La3CuGeS7 (P63), N on S's site, site 6c at 0.11 0.59 0.73 / r2SCAN with HSE06 band edges (remark: further charges may be stable) / photoluminescence linewidth at 300 K for recombination of a conduction-band electron with the defect in charge state 0 0.33 eV
Ca₂MnIr₄P₃ (P4̄m2, No. 115) / r²SCAN / V_zz(Ca) 1.17 ×10²¹ V/m² / Ca quadrupolar asymmetry parameter η_Q 0.55 / modulus of the calcium nuclear quadrupole coupling e²Qq/h 1.15 MHz / max. NQR freq. (Ca) 0.239 MHz / V_zz(Mn) 1.33 ×10²¹ V/m² / Mn quadrupolar asymmetry parameter η_Q 0.00
Na₂SO₄·8H₂O (P1̄, No. 2) / r2SCAN+rVV10 / H 1s orbital occupancy per atom 0.4 / normalized first moment of the occupied H 1s projected density of states about the VBM -6.12 eV / S 3p orbital occupancy per atom 1.2 / normalized first moment of the occupied S 3p projected density of states about the VBM -5.56 eV / O 2p orbital occupancy per atom 5.0 / normalized first moment of the occupied O 2p projected density of states about the VBM -2.75 eV
SnVSbO₆ (P4₂nm, No. 102) / r2SCAN+U / formation energy from the elements -2.05 eV per atom
K₂UOS₃ (Immm, No. 71) / r2SCAN+rVV10 / electron band mass 4.80 mₑ
TiPd₆Ag (P4/mmm, No. 123) / r²SCAN / formation energy from the elements -0.37 eV per atom
CsCuZrSe3 (Cmcm) / r2SCAN + spin-orbit coupling (remark: The undoped crystal's own electrons and holes change the coefficient by 10 μV/K or more up to 10¹⁹ per cm³ at 600 K and up to 10¹⁹ at 900 K, and the second set's often at heavier doping and lower temperature too. Those values hang on the gap, and on giving electrons and holes the same relaxation time. r2SCAN usually makes a gap too narrow. HSE06 gives these bands a gap of 0.95 eV) / undoped electrical conductivity over relaxation time at 300 K 0.00034 ×10¹⁸ per Ω m s / undoped electrical conductivity over relaxation time at 600 K 0.10 ×10¹⁸ per Ω m s / undoped electrical conductivity over relaxation time at 900 K 0.77 ×10¹⁸ per Ω m s
LaFeC2 (Cc) / r2SCAN + spin-orbit coupling / Fe orbital magnetic moment (spin quantization axis along b) 0.035 Bohr magnetons